First-principles data

| Crystal | Theory | Remark | Result |
|---|---|---|---|
| SrₓCa₁₋ₓTiO₃ (x = 0.5)/sodium antimonate heterostructure (substrate: NaSbO₃(001)) | a dielectric-dependent hybrid with spin–orbit coupling | - | hole barrier from the first layer into the second 1.212 eV; calculated first layer's gap 3.657 eV; calculated second layer's gap 3.815 eV |
| zinc oxide/CdₓZn₁₋ₓO (x = 0.25) heterostructure (substrate: Cd₀.₂₅Zn₀.₇₅O(0001)) | HSE06 with spin–orbit coupling | this method failed a lab check: barrier for holes | hole barrier from the first layer into the second -0.0944 eV |
| PbZr0.75Hf0.25O3/BiScO3 on PbZr0.75Hf0.25O3(001) | a dielectric-dependent hybrid with spin–orbit coupling | - | hole barrier from the first layer into the second 0.178 eV; calculated first layer's gap 3.499 eV; calculated second layer's gap 3.423 eV |
| AlₓGa₁₋ₓN (x = 0.1875)/InₓGa₁₋ₓN (x = 0.125) heterostructure (substrate: Al₀.₁₈₇₅Ga₀.₈₁₂₅N(101̄0)) | HSE06 with spin–orbit coupling | this method failed a lab check: barrier for holes | hole barrier from the first layer into the second -0.283 eV |
| ZnₓMg₁₋ₓSe (x = 0.9375)/germanium heterostructure (substrate: Ge(110)) | HSE06 with spin–orbit coupling | - | hole barrier from the first layer into the second -1.612 eV; calculated first layer's gap 2.373 eV; calculated second layer's gap 0.716 eV |
| lead hafnate/potassium tantalate heterostructure (substrate: BiSc₀.₂₅In₀.₇₅O₃(001)) | a dielectric-dependent hybrid with spin–orbit coupling | - | hole barrier from the first layer into the second 0.728 eV; calculated first layer's gap 3.563 eV; calculated second layer's gap 3.592 eV |
| gallium nitride/AlₓGa₁₋ₓN (x = 0.3125) heterostructure (substrate: GaN(0001)) | HSE06 with spin–orbit coupling | this method failed a lab check: barrier for holes | hole barrier from the first layer into the second 0.241 eV |
| β-AlGaO₃/β-(AlₓGa₁₋ₓ)₂O₃ (x = 0.25) heterostructure (substrate: β-Al₀.₅Ga₁.₅O₃(2̄01)) | a dielectric-dependent hybrid with spin–orbit coupling | this method failed a lab check: barrier for holes | hole barrier from the first layer into the second -0.166 eV |
| β-Al0.25In0.25Ga1.5O3/β-Ga2O3 on β-Ga2O3(001) | a dielectric-dependent hybrid with spin–orbit coupling | this method failed a lab check: barrier for holes | hole barrier from the first layer into the second 0.007 eV |
| InAs0.75P0.25/In0.625Ga0.375As0.6875Sb0.3125 on InAs0.75P0.25(001) | HSE06 with spin–orbit coupling | - | hole barrier from the first layer into the second -0.398 eV; calculated first layer's gap 0.544 eV |
| β-(AlₓGa₁₋ₓ)₂O₃ (x = 0.25)/β-AlₓIn₁₋ₓGaO₃ (x = 0.75) heterostructure (substrate: β-Al₀.₅Ga₁.₅O₃(010)) | a dielectric-dependent hybrid with spin–orbit coupling | this method failed a lab check: barrier for holes | hole barrier from the first layer into the second 0.004 eV |
| strontium stannate/lead hafnate heterostructure (substrate: LaInO₃(001)) | a dielectric-dependent hybrid with spin–orbit coupling | - | hole barrier from the first layer into the second -1.371 eV; calculated first layer's gap 3.935 eV; calculated second layer's gap 3.333 eV |
| BiLu0.25Al0.75O3/KSb0.75Nb0.25O3 interface on KSb0.75Nb0.25O3(001) | a dielectric-dependent hybrid with spin–orbit coupling | - | hole barrier from the first layer into the second 0.881 eV; calculated first layer's gap 3.07 eV; calculated second layer's gap 3.20 eV |
| SrTiO3/La0.5Y0.5Al0.25In0.75O3 on SrTiO3(001) | a dielectric-dependent hybrid with spin–orbit coupling | - | hole barrier from the first layer into the second -0.041 eV; calculated first layer's gap 3.447 eV; calculated second layer's gap 5.353 eV |
| AlₓGa₁₋ₓN (x = 0.1875)/In₀.₁₈₇₅Al₀.₁₂₅Ga₀.₆₈₇₅N heterostructure (substrate: Al₀.₁₈₇₅Ga₀.₈₁₂₅N(101̄0)) | HSE06 with spin–orbit coupling | this method failed a lab check: barrier for holes | hole barrier from the first layer into the second -0.243 eV |
| β-(AlₓGa₁₋ₓ)₂O₃ (x = 0.625)/β-AlInₓGa₁₋ₓO₃ (x = 0.25) heterostructure (substrate: β-Al₁.₂₅In₀.₂₅Ga₀.₅O₃(010)) | a dielectric-dependent hybrid with spin–orbit coupling | this method failed a lab check: barrier for holes | hole barrier from the first layer into the second 0.006 eV |
| potassium niobate/lanthanum scandate heterostructure (substrate: KTaO₃(001)) | a dielectric-dependent hybrid with spin–orbit coupling | - | hole barrier from the first layer into the second 0.0604 eV; calculated first layer's gap 2.90 eV; calculated second layer's gap 6.20 eV |
| LaAl0.5Sc0.5O3/Ba0.5Sr0.5Ti0.25Ge0.75O3 on LaGaO3(001) | a dielectric-dependent hybrid with spin–orbit coupling | - | hole barrier from the first layer into the second 0.0206 eV; calculated first layer's gap 6.49 eV; calculated second layer's gap 3.78 eV |
| ZnₓCd₁₋ₓSe (x = 0.3125)/GaP₁₋ₓSbₓ (x = 0.8125) heterostructure (substrate: InAs(110)) | HSE06 with spin–orbit coupling | - | hole barrier from the first layer into the second -1.392 eV; calculated first layer's gap 1.425 eV; calculated second layer's gap 0.427 eV |
| AlₓGa₁₋ₓN (x = 0.6875)/AlₓGa₁₋ₓN (x = 0.4375) heterostructure (substrate: AlN(0001)) | HSE06 with spin–orbit coupling | this method failed a lab check: barrier for holes | hole barrier from the first layer into the second -0.190 eV |
| β-Ga₂O₃/β-AlGaO₃ heterostructure (substrate: β-AlGaO₃(2̄01)) | a dielectric-dependent hybrid with spin–orbit coupling | this method failed a lab check: barrier for holes | hole barrier from the first layer into the second 0.221 eV |